Calculated properties

| Compound | Space group | Functional | ΔE_mix vs. Aea2 CaO3 and Aea2 MgO3 [meV per atom] |
|---|---|---|---|
| CaMgO6 | C2 | RPA@r²SCAN | -14.35 |